Calculated properties

Q: What does rev-vdW-DF2 give for TiSi2C3 [No. 156]?
A: The unit cell volume is 65.34 Å³, the number of formula units Z is 1 and the volume per atom is 10.89 Å³.

Q: What does PET-OMat-S+D3(BJ) (machine-learned potential) give for Ti3Br5Cl [No. 8]?
A: The conventional cell volume is 392.6 Å³ and the number of atoms in the cell is 18.

Q: What does PBE give for TiVC2 [R-3m]?
A: The volume of the conventional unit cell (hexagonal axes, 12 atoms) is 114.9 Å³ and the volume per atom is 9.576 Å³.

Q: What does PET-OMAD-S (machine-learned potential) give for Pt4Ta3 [No. 139]?
A: The unit cell volume (Z = 2) is 226.9 Å³.

Task: estimate the SevenNet-0+D3(BJ) (machine-learned potential) result for double perovskite NbScBa2O6.
Answer: cell volume V (40 atoms) 567.7 Å³ and volume per atom 14.19 Å³

Task: estimate the r2SCAN result for Re2TiB [No. 63].
Answer: cell volume 202.9 Å³ and number of atoms in the cell 16

Task: estimate the PBEsol result for Rb2Sn2PBi [No. 156].
Answer: unit cell volume (Z = 1) 210.8 Å³ and volume per atom 35.14 Å³

Task: estimate the MACE-MPA-0 (machine-learned potential) result for GaAl2 [I4/mmm].
Answer: unit cell volume (Z = 2) 101.3 Å³

Task: estimate the r2SCAN result for LiLaOSe [P4/nmm].
Answer: unit-cell volume 152.2 Å³ and number of atoms in the cell 8

Task: estimate the r2SCAN result for AlZnPt2 [No. 139].
Answer: cell volume V (8 atoms) 113.6 Å³

Task: estimate the LDA result for L11 CuNi.
Answer: cell volume V (hexagonal axes, Z = 3) 62.14 Å³ and volume per atom 10.36 Å³

Q: What does PBEsol give for LuGaO3 [No. 63]?
A: The volume of the conventional unit cell is 208.7 Å³ and the number of formula units Z is 4.